r²SCAN+rVV10 gives Rb3KNa2Bi2 (space group P3m1) a CBM effective mass of 0.11 m_0.

r²SCAN+rVV10 predicts that HAsO2 (space group Pna21) has a CBM effective mass of 1.50 m_0.

r²SCAN+rVV10 gives YAuSnSe3 (space group Pnma) a CBM effective mass of 0.44 m_0.

r²SCAN+rVV10 gives C10H18O6 (space group P21/c) a CBM effective mass of 1.30 m_0.